DFT results

* V3WMo3 (P21/m): r2SCAN meta-GGA hyperbolic spectral bandwidth Δ(ħω) 0.00 eV, interband ε2 averaged over 800–2500 nm 48
* Al2LaPdPt2 (No. 164): r2SCAN meta-GGA hyperbolic spectral bandwidth Δ(ħω) 0.00 eV, interband ε2 averaged over 800–2500 nm 36